{"compound": "K2ZnNiF6", "space_group": "Fm-3m, cubic", "method": "r2SCAN+U", "field gradient Vzz (F) [×10²¹ V/m²]": 9.96, "field gradient's asymmetry (F)": 0.00}
{"compound": "GdMoO4", "space_group": "I41/amd, tetragonal", "method": "r2SCAN+U", "field gradient Vzz (Gd) [×10²¹ V/m²]": 13.5, "field gradient's asymmetry (Gd)": 0.00, "quadrupole coupling size (Gd) [MHz]": 416, "highest NQR line (Gd) [MHz]": 208, "field gradient Vzz (Mo) [×10²¹ V/m²]": 1.41, "field gradient's asymmetry (Mo)": 0.03}
{"compound": "Zn2Fe3VO8", "space_group": "C2/m, monoclinic", "method": "r2SCAN+U", "field gradient Vzz (Zn) [×10²¹ V/m²]": -0.73, "field gradient's asymmetry (Zn)": 0.02, "quadrupole coupling size (Zn) [MHz]": 2.14, "highest NQR line (Zn) [MHz]": 0.643, "field gradient Vzz (V) [×10²¹ V/m²]": -7.83, "field gradient's asymmetry (V)": 0.18}
{"compound": "RuOF", "space_group": "P41212, tetragonal", "method": "r2SCAN", "field gradient Vzz (Ru) [×10²¹ V/m²]": -7.18, "quadrupole coupling size (Ru) [MHz]": 79.9, "highest NQR line (Ru) [MHz]": 23.0, "field gradient Vzz (O) [×10²¹ V/m²]": -3.90, "field gradient's asymmetry (O)": 0.77}
{"compound": "C21H44LiN3Si2", "space_group": "P1", "method": "r2SCAN+rVV10", "field gradient Vzz (Li) [×10²¹ V/m²]": 0.49, "field gradient's asymmetry (Li)": 0.92, "quadrupole coupling size (Li) [MHz]": 0.478, "highest NQR line (Li) [MHz]": 0.271}
{"compound": "Sc4MgRh2Ga", "space_group": "R-3m, rhombohedral", "method": "r2SCAN", "field gradient Vzz (Mg) [×10²¹ V/m²]": -0.48, "field gradient's asymmetry (Mg)": 0.00, "quadrupole coupling size (Mg) [MHz]": 2.32, "highest NQR line (Mg) [MHz]": 0.697, "field gradient Vzz (Rh) [×10²¹ V/m²]": -1.18, "field gradient's asymmetry (Rh)": 0.00}
{"compound": "La3VO6", "space_group": "Cmc21", "method": "r2SCAN+U", "field gradient Vzz (V) [×10²¹ V/m²]": -1.34, "field gradient's asymmetry (V)": 0.43, "quadrupole coupling size (V) [MHz]": 1.68, "highest NQR line (V) [MHz]": 0.353}
{"compound": "LiPbGdSe3", "space_group": "C2/m, monoclinic", "method": "r2SCAN+rVV10", "field gradient Vzz (Li) [×10²¹ V/m²]": -0.092, "field gradient's asymmetry (Li)": 0.46, "quadrupole coupling size (Li) [MHz]": 0.089, "highest NQR line (Li) [MHz]": 0.046, "field gradient Vzz (Pb) [×10²¹ V/m²]": 14.7, "field gradient's asymmetry (Pb)": 0.09}